Simulation summary

* Cs2CrBr6 (space group Fm-3m), +1% uniaxial strain along [110]: PBEsol+DMFT largest paramagnetic-state d-shell local moment at long times 3.138 μB, largest instantaneous d-shell moment m_inst 3.376 μB
* Ti9Al4Ga2 (space group Cm): PBEsol+DMFT largest paramagnetic-state d-shell local moment at long times 0.327 μB, largest instantaneous d-shell moment m_inst 1.685 μB, ratio of the quasiparticle effective mass to the band mass 1.278